crystal	space group	theory	result
strontium platinum zirconium oxide Sr4PtZr3O12	P-1, No. 2	r²SCAN	hole mass 11° off [110] 1.6 m_e; hole mass 11° off [1−10] 1.6 m_e
potassium manganese ruthenium oxide KMnRuO6	P312, No. 149	r²SCAN	effective hole mass parallel to the ab plane 45 m_e
lanthanum titanium oxide La3TiO6	Cmc2_1, No. 36	r2SCAN+U	effective mass of holes in the c direction 15 m_e; hole eff. mass (a direction) 26 m_e; hole mass along the b-axis 38 m_e
Sr3MgGe2O8	C2/c, No. 15	r²SCAN	hole eff. mass (a direction) 2.8 m_e; hole mass along the b-axis 6.1 m_e; effective mass of holes in the c direction 16 m_e
potassium samarium selenide KSmSe2	R-3m, No. 166	r2SCAN+rVV10	effective hole mass parallel to the ab plane 0.52 m_e; effective mass of holes in the c direction 2.8 m_e
barium scandium oxide Ba2Sc2O5	Ima2, No. 46	r²SCAN	effective mass of holes in the c direction 0.62 m_e; hole mass along the b-axis 1.4 m_e
CeMo2O8 (cerium(IV) molybdate)	P-3m1, No. 164	r2SCAN+rVV10	effective hole mass parallel to the ab plane 3.3 m_e; effective mass of holes in the c direction 4.7 m_e
Sn2GeTe3	P-3m1, No. 164	r2SCAN+rVV10	effective hole mass parallel to the ab plane 0.018 m_e; effective mass of holes in the c direction 0.063 m_e
CaAgF4	I41/a	r²SCAN	effective hole mass parallel to the ab plane 18 m_e
rubidium lithium cadmium telluride RbLiCdTe2	I-4m2, No. 119	r2SCAN+rVV10	effective hole mass parallel to the ab plane 2.2 m_e; effective mass of holes in the c direction 0.32 m_e
sodium gold iodide NaAuI6	P-1, No. 2	r2SCAN+rVV10	hole mass 21° off [111] 0.74 m_e; hole mass 9° off [01−1] 0.93 m_e; hole mass 29° off the a-axis 3.8 m_e
barium cadmium phosphide BaCdP	C2/m, No. 12	r2SCAN+rVV10	effective mass of holes at 5° to the bc-plane normal 1.0 m_e; hole mass along the b-axis 1.5 m_e; hole band mass in a direction inclined at 5° to [001] 2.8 m_e
Tl2BiSbTe4	P2/m, No. 10	r2SCAN+rVV10	hole mass 6° off the a-axis 0.11 m_e; hole mass along the b-axis 0.12 m_e; hole effective mass at 6 degrees from the direction perpendicular to the ab plane 0.19 m_e
thallium cadmium iodide Tl3Cd2I7	Pbam, No. 55	r2SCAN+rVV10	hole mass along the b-axis 0.57 m_e; effective mass of holes in the c direction 0.75 m_e; hole eff. mass (a direction) 4.3 m_e
Hg3MnS2F6	P-3m1, No. 164	r2SCAN+U+rVV10	effective hole mass parallel to the ab plane 3.5 m_e; effective mass of holes in the c direction 4.4 m_e
potassium barium niobium phosphide K5BaNbP4	Cc, No. 9	r2SCAN+rVV10	hole mass 15° off [101] 3.0 m_e; hole mass along the b-axis 3.6 m_e; effective hole mass mh parallel to [10−1] 6.2 m_e